Simulation summary

## Mo2P3 (space group Cmc21)
r²SCAN results
centroid of the occupied molybdenum d states: -3.37 eV